With r²SCAN, we obtain for Co3CuAl3 (space group R3m) (remark: doubtful) a unit cell volume (hexagonal axes, 21 atoms) of 262.3 Å³.
With r²SCAN, we obtain for monoclinic Fe7Co (space group P2/m) a unit cell volume of 92.64 Å³, a number of atoms in the cell of 8 and a volume per atom of 11.58 Å³.
Calculations on tetragonal SrCoRuGe2 (space group I-4m2) with r2SCAN+rVV10 yield a unit cell volume of 181.2 Å³ and a number of atoms in the cell of 10.
Calculations on cubic AgCuPdSn (space group F-43m) with PET-OMat-S (machine-learned potential) yield a unit-cell volume (Z = 4) of 267.7 Å³.
Calculations on orthorhombic KNiTiO4 (space group Pnma) with PBE+U yield a conventional cell volume (28 atoms) of 356.7 Å³.
Calculations on In3Al2As3Sb2 (space group R3m) with MACE-MPA-0 (machine-learned potential) yield a unit cell volume (hexagonal axes) of 888.8 Å³, a number of formula units Z of 3 and a volume per atom of 29.63 Å³.
Calculations on rhombohedral VMo6 (space group R-3m) with r2SCAN+rVV10 yield a cell volume (hexagonal axes, Z = 3) of 318.6 Å³ and a volume per atom of 15.17 Å³.
Calculations on trigonal Ga3AlSb4 (space group P3m1) with r²SCAN yield a volume of the unit cell of 232.2 Å³ and a number of formula units Z of 1.
With HSE, we obtain for GeSn6C (space group P3m1) a unit cell volume (8 atoms) of 227.6 Å³.
With r²SCAN, we obtain for quadruple perovskite SrCu3Sn4O12 a unit cell volume (40 atoms) of 455.6 Å³.
Calculations on NbS (space group P-6m2) with MS-PBEl yield a unit cell volume (Z = 1) of 30.98 Å³ and a volume per atom of 15.49 Å³.
Calculations on Nb2Mo2Ge3Si5 (space group Amm2) with optB88-vdW yield a unit cell volume (24 atoms) of 365.3 Å³.
With GGA-PBE, we obtain for monoclinic WMn3Co4P4 (space group Pm) a unit cell volume (Z = 1) of 138.8 Å³.
Calculations on orthorhombic K2PdP2 (space group Cmcm) with r2SCAN+rVV10 yield a unit cell volume of 514.0 Å³ and a number of formula units Z of 4.
With r²SCAN, we obtain for trigonal Ti2CH3 (space group P-3m1) a unit cell volume (Z = 1) of 42.00 Å³.
Calculations on orthorhombic RbFe2TaO6 (space group Imm2) with PBE+U yield a cell volume V (Z = 2) of 300.4 Å³.
With GGA-PBEsol, we obtain for cubic NaBiTa2O6 (space group Fm-3m) a conventional cell volume of 512.1 Å³ and a number of atoms in the cell of 40.
Calculations on hexagonal GeO2 with PET-OMAD-S (machine-learned potential) yield a unit cell volume (Z = 3) of 122.4 Å³.
Calculations on rhombohedral Ti2Mo5 (space group R-3m) with r²SCAN yield a volume of the conventional unit cell (hexagonal axes) of 328.0 Å³, a number of atoms in the cell of 21 and a volume per atom of 15.62 Å³.
With MACE-MPA-0 (machine-learned potential), we obtain for rhombohedral CsLaS2 (space group R-3m) a volume of the unit cell (hexagonal axes, Z = 3) of 397.8 Å³.
With PET-OMat-S (machine-learned potential), we obtain for Ti3MoCo3Al (space group P-6m2) a cell volume (8 atoms) of 111.1 Å³.
With PET-OMat-S (machine-learned potential), we obtain for tetragonal URhSi5 (space group P4/mmm) a volume of the unit cell of 112.1 Å³, a number of formula units Z of 1 and a volume per atom of 16.02 Å³.
With r2SCAN+U+rVV10, we obtain for Ti3SBr6Cl (space group P3m1) a unit-cell volume (Z = 1) of 286.3 Å³ and a volume per atom of 26.03 Å³.
Calculations on tetragonal Au2InSn3 (space group P-4m2) with SOGGA yield a volume of the unit cell of 143.9 Å³, a number of atoms in the cell of 6 and a volume per atom of 23.99 Å³.
Calculations on spinel CoCr2O4 (space group Fd-3m) with r2SCAN+U yield a cell volume (56 atoms) of 582.4 Å³.
With r2SCANh, we obtain for CsCl-type CsI (space group Pm-3m) a unit cell volume (Z = 1) of 98.46 Å³.
Calculations on rhombohedral NbS2 (space group R-3m) with r2SCAN+rVV10 yield a volume of the conventional unit cell (hexagonal axes, Z = 3) of 180.1 Å³.
Calculations on trigonal InGa3Se4 (space group P3m1) with PBE+D3(BJ) yield a volume of the unit cell of 204.8 Å³ and a number of formula units Z of 1.
With r²SCAN, we obtain for orthorhombic ZrNiSi2 (space group Cmcm) a unit-cell volume of 232.4 Å³, a number of formula units Z of 4 and a volume per atom of 14.53 Å³.
With rev-vdW-DF2, we obtain for trigonal ScCu2YO4 (space group P-3m1) a conventional cell volume (Z = 1) of 113.2 Å³ and a volume per atom of 14.15 Å³.
With r2SCAN+rVV10, we obtain for Ta6C2NCl6 (space group C2/m) a conventional cell volume of 465.3 Å³ and a number of formula units Z of 2.
Calculations on rutile SnO2 with GGA-PBEsol yield a unit-cell volume (Z = 2) of 73.28 Å³.